Simulation summary

r²SCAN run on Hf (P6₃/mmc) finished: vibrational free energy (50 K) = 17 meV/atom, vibrational free energy (100 K) = 10 meV/atom, vibrational free energy (200 K) = -20 meV/atom, vibrational free energy (298 K) = -61 meV/atom, vibrational free energy (600 K) = -233 meV/atom, vibrational free energy (1000 K) = -521 meV/atom
r²SCAN+U run on BaMn(SeO4)2 (R-3) finished: vibrational free energy (50 K) = 68 meV/atom, vibrational free energy (100 K) = 66 meV/atom, vibrational free energy (200 K) = 53 meV/atom, vibrational free energy (298 K) = 33 meV/atom, vibrational free energy (600 K) = -64 meV/atom, vibrational free energy (1000 K) = -247 meV/atom
r²SCAN run on Ca₂GaRuO₆ (P2₁/c) finished: vibrational free energy (50 K) = 64 meV/atom, vibrational free energy (100 K) = 63 meV/atom, vibrational free energy (200 K) = 55 meV/atom, vibrational free energy (298 K) = 40 meV/atom, vibrational free energy (600 K) = -45 meV/atom, vibrational free energy (1000 K) = -212 meV/atom
r²SCAN+rVV10 run on NH₄(HF)₃F (R3c) finished: vibrational free energy (50 K) = 206 meV/atom, vibrational free energy (100 K) = 204 meV/atom, vibrational free energy (200 K) = 195 meV/atom, vibrational free energy (298 K) = 181 meV/atom, vibrational free energy (600 K) = 114 meV/atom, vibrational free energy (1000 K) = -13 meV/atom
r²SCAN run on AgInZrS₄ (Imma) finished: vibrational free energy (50 K) = 33 meV/atom, vibrational free energy (100 K) = 28 meV/atom, vibrational free energy (200 K) = 8 meV/atom, vibrational free energy (298 K) = -22 meV/atom, vibrational free energy (600 K) = -158 meV/atom, vibrational free energy (1000 K) = -398 meV/atom
r²SCAN+U run on Y₂MnSnO₆ (R3) finished: vibrational free energy (50 K) = 60 meV/atom, vibrational free energy (100 K) = 58 meV/atom, vibrational free energy (200 K) = 49 meV/atom, vibrational free energy (298 K) = 32 meV/atom, vibrational free energy (600 K) = -59 meV/atom, vibrational free energy (1000 K) = -235 meV/atom
r²SCAN run on RbGaH2AsO4F3 (C2/c) finished: vibrational free energy (50 K) = 102 meV/atom, vibrational free energy (100 K) = 100 meV/atom, vibrational free energy (200 K) = 88 meV/atom, vibrational free energy (298 K) = 69 meV/atom, vibrational free energy (600 K) = -21 meV/atom, vibrational free energy (1000 K) = -191 meV/atom
r²SCAN run on hexagonal NiSe (P6₃/mmc) finished: vibrational free energy (50 K) = 28 meV/atom, vibrational free energy (100 K) = 25 meV/atom, vibrational free energy (200 K) = 6 meV/atom, vibrational free energy (298 K) = -25 meV/atom, vibrational free energy (600 K) = -161 meV/atom, vibrational free energy (1000 K) = -402 meV/atom
r²SCAN run on Al₂CTe (I4̄2d) finished: vibrational free energy (50 K) = 61 meV/atom, vibrational free energy (100 K) = 59 meV/atom, vibrational free energy (200 K) = 49 meV/atom, vibrational free energy (298 K) = 30 meV/atom, vibrational free energy (600 K) = -65 meV/atom, vibrational free energy (1000 K) = -246 meV/atom
r²SCAN+rVV10 run on AgAlGeSe4 (I-4) finished: vibrational free energy (50 K) = 30 meV/atom, vibrational free energy (100 K) = 25 meV/atom, vibrational free energy (200 K) = 3 meV/atom, vibrational free energy (298 K) = -30 meV/atom, vibrational free energy (600 K) = -174 meV/atom, vibrational free energy (1000 K) = -423 meV/atom
r²SCAN run on AlNb(PO4)2(SO4) (Cc) finished: vibrational free energy (50 K) = 98 meV/atom, vibrational free energy (100 K) = 97 meV/atom, vibrational free energy (200 K) = 90 meV/atom, vibrational free energy (298 K) = 77 meV/atom, vibrational free energy (600 K) = 7 meV/atom, vibrational free energy (1000 K) = -136 meV/atom
r²SCAN+rVV10 run on Rb₂Hg₃Se₄ (Ibam) finished: vibrational free energy (50 K) = 14 meV/atom, vibrational free energy (100 K) = 3 meV/atom, vibrational free energy (200 K) = -34 meV/atom, vibrational free energy (298 K) = -82 meV/atom, vibrational free energy (600 K) = -275 meV/atom, vibrational free energy (1000 K) = -591 meV/atom
r²SCAN+U run on NiSn(PO₄)₂ (P2₁/m) finished: vibrational free energy (50 K) = 92 meV/atom, vibrational free energy (100 K) = 90 meV/atom, vibrational free energy (200 K) = 84 meV/atom, vibrational free energy (298 K) = 71 meV/atom, vibrational free energy (600 K) = 0.0 meV/atom, vibrational free energy (1000 K) = -146 meV/atom
r²SCAN run on Mn₄GeSe₈ (F4̄3m) finished: vibrational free energy (50 K) = 26 meV/atom, vibrational free energy (100 K) = 20 meV/atom, vibrational free energy (200 K) = -2 meV/atom, vibrational free energy (298 K) = -37 meV/atom, vibrational free energy (600 K) = -185 meV/atom, vibrational free energy (1000 K) = -441 meV/atom
r²SCAN+rVV10 run on In₂SiSeS₂ (P1̄) finished: vibrational free energy (50 K) = 31 meV/atom, vibrational free energy (100 K) = 23 meV/atom, vibrational free energy (200 K) = -4 meV/atom, vibrational free energy (298 K) = -41 meV/atom, vibrational free energy (600 K) = -197 meV/atom, vibrational free energy (1000 K) = -463 meV/atom
r²SCAN run on NdHO (P4/nmm) finished: vibrational free energy (50 K) = 89 meV/atom, vibrational free energy (100 K) = 87 meV/atom, vibrational free energy (200 K) = 78 meV/atom, vibrational free energy (298 K) = 62 meV/atom, vibrational free energy (600 K) = -17 meV/atom, vibrational free energy (1000 K) = -173 meV/atom